Simulation summary

compound; space group; system; method; remark; result
monoclinic GaIn3Pt2Ca2; Cm, monoclinic; -; DFT-r2SCAN; -; "C_abs/V of a small sphere in water (400–700 nm) 18 μm²/μm³; C_abs/V of a small sphere in water (700–1350 nm) 6.1 μm²/μm³"
rhombohedral FeNi3; R-3m, rhombohedral; (11-20) surface, 6.2-Å-thick slab; DFT-r2SCAN; -; surface energy 2.40 J/m^2
orthorhombic Pd2As; Cmc2_1, orthorhombic; n-type conduction; HSE06 + SOC; -; "Seebeck coefficient S at T = 300 K and doping concentration 1e+18 cm⁻³ -6 μV/K; Seebeck coefficient S at T = 300 K and doping concentration 1e+19 cm⁻³ -6 μV/K; Seebeck coefficient S at T = 300 K and doping concentration 1e+20 cm⁻³ -5 μV/K; Seebeck coefficient S at T = 300 K and doping concentration 1e+21 cm⁻³ -2 μV/K"
orthorhombic MgCaSeS; Amm2, orthorhombic; [010] axis strained uniaxially by -3.6%; DFT-PBEsol; without LO-TO splitting; highest-frequency Γ mode without LO–TO splitting 354 cm⁻¹
hexagonal CuSrSb; P6_3/mmc, hexagonal; -; HSE06 + SOC; -; "undoped electrical conductivity over relaxation time along the a axis at 300 K 0.048 ×10¹⁸ per Ω m s; undoped electrical conductivity over relaxation time along the a axis at 600 K 1.1 ×10¹⁸ per Ω m s; undoped electrical conductivity over relaxation time along the a axis at 900 K 3.7 ×10¹⁸ per Ω m s; σc/τ (undoped, 300 K) 0.012 ×10¹⁸ per Ω m s; σc/τ (undoped, 600 K) 0.27 ×10¹⁸ per Ω m s; σc/τ (undoped, 900 K) 0.96 ×10¹⁸ per Ω m s"
Cu6ZnO8; P-1; -; a learned potential, on a structure that the potential relaxed and DFT didn't; -; "V_MLIP (MLIP-relaxed geometry, not DFT-relaxed) 10.38 A^3/atom; formation energy from a machine-learning potential on its own relaxed structure without DFT relaxation -0.763 eV per atom; machine-learned force field energy above the hull of competing phases (MLFF-optimised geometry, not optimised by DFT) 92 meV atom⁻¹"
Sr0.5Pb0.5ZrO3/Ca0.5Pb0.5Zr0.75Hf0.25O3 (substrate: Sr0.5Pb0.5ZrO3(001)); -; -; a dielectric-dependent hybrid + SOC; -; "VBO (first layer relative to the second layer) -0.130 eV; calculated energy gap of the first layer 4.310 eV; calculated energy gap of the second layer 4.440 eV"
Zn2Be8Se7S3; P1; (10-2) surface; r²SCAN+rVV10; -; surface energy 0.65 J/m^2
orthorhombic SnPtGd; Pnma, orthorhombic; -; DFT-r2SCAN; -; "Vzz(Gd) 3.24 ×10²¹ V/m²; EFG asymmetry (Gd) 0.12; magnitude of CQ(Gd) 99.6 MHz; frequency of the uppermost Gd NQR line 49.9 MHz; Vzz(Sn) 10.5 ×10²¹ V/m²; EFG asymmetry (Sn) 0.07"
orthorhombic YLi2SbS4; Imma, orthorhombic; -; r²SCAN + SOC; -; r2SCAN band gap with spin-orbit coupling 1.80 eV
hexagonal WTiS2Te2; P-6m2, hexagonal; [11-20] axis strained uniaxially by +2%; rVV10; -; volume per atom 22.9 A^3/atom
monoclinic Mg3TeSe2; Cc, monoclinic; -; Boltzmann equation in r²SCAN+rVV10; -; "relative coherence contribution to the lattice thermal conductivity at 300 K (BTE, r2SCAN) 1.19 %; ratio of maximum to minimum directional lattice thermal conductivity at 300 K from the Boltzmann transport equation with the r2SCAN functional 1.17; lattice thermal conductivity along the least conductive direction at 300 K (dispersion-corrected r2SCAN) 8.80 W/m·K; mean phonon Γ/ω at 300 K (r2SCAN BTE) 0.71 %; average lattice thermal conductivity at 300 K from the Boltzmann transport equation with r2SCAN 9.67 W/m·K"
orthorhombic Ga4RhSr; Pmma, orthorhombic; -; DFT-r2SCAN; -; "elastic modulus c44 52.9 GPa; elastic modulus c55 23.4 GPa; elastic modulus c66 60.1 GPa"
RbRuF6; R-3m; -; DFT-r2SCAN; -; average spin moment per Ru atom including induced moments 3 μ_B
tetragonal InYSr; P4/nmm, tetragonal; -; DFT-r2SCAN; -; "unscreened Drude plasma frequency ħω_p 1.76 eV; lowest principal unscreened plasma frequency 1.63 eV; lowest plasmon excitation energy 10.67 eV; opaque-surface solar absorptance α_sol 53 %; visible light transmission (VLT) through a 10 nm film 33 %; hyperbolic spectral bandwidth Δ(ħω) 0.00 eV"
trigonal SnCs2As2Se6; P-3, trigonal; (0001) surface; band alignment in G0W0 (on r²SCAN's bands); -; "E_vac − E_VBM at the G0W0 level 4.43 eV; electron affinity χ of the lowest-energy surface from G_0W_0 3.36 eV"
triclinic Co6OF11; P1, triclinic; -; r²SCAN+U; -; "depth of the opposite-spin VBM below the overall VBM 0.08 eV; opposite-spin conduction band edge above the CBM 2.06 eV"
NaCl-type ScSb; -; -; r²SCAN+rVV10; -; "one-dimensional r.m.s. amplitude of vibration of scandium atoms at 298 K 0.090 Å; one-dimensional r.m.s. amplitude of vibration of antimony atoms at 298 K 0.082 Å"
tetragonal In5MnHf; P4/mmm, tetragonal; -; DFT-r2SCAN; -; "modulus of elasticity in shear 22.7 GPa; Young modulus 61.1 GPa; negative ratio of transverse to axial strain 0.35; calculated density 8.64 g/cm^3; bulk modulus under hydrostatic loading 62.9 GPa; elastic anisotropy (universal index) 2.0"
orthorhombic BiYSiO5; Pbca, orthorhombic; -; DFT-r2SCAN; -; "hull distance 0.0 meV atom⁻¹; cohesive energy 6.00 eV per atom; calculated density 6.31 g/cm^3; formation enthalpy with spin-orbit coupling -2.786 eV per atom"
Mg3Pd5Ti3O19; P-1; -; r²SCAN+U; -; "modulus of elasticity in shear 89 GPa; Young modulus 231 GPa"
monoclinic AuNb3Ti6; P2_1/m, monoclinic; -; DFT-r2SCAN; -; "Ti 3d projected DOS at the Fermi level (states/eV per Ti atom) 1.05; Nb 4d projected DOS at the Fermi level (states/eV per Nb atom) 0.88; Au 5d projected DOS at the Fermi level (states/eV per Au atom) 0.15"
Al2MgO4 spinel; -; -1.5% (110) biaxial strain, out-of-plane dimension fixed; DFT-HSE06; -; "calculated direct gap Eg,dir 7.468 eV; hole conductivity effective mass (directional harmonic mean) 1.980 m_0; E_strained − E_unstrained 7.100 meV atom⁻¹; average in-plane normal stress (+ tensile, − compressive) -7.859 GPa"
hexagonal In2Ca; P6_3/mmc, hexagonal; (0001) surface, a half-occupied layer of Ca termination above In; DFT-r2SCAN; -; surface energy 0.90 J/m^2